Calculated properties

Tl₂Te₃O₇ (#2)
functional: DFT-r2SCAN
unit cell volume (24 atoms): 443.3 Å³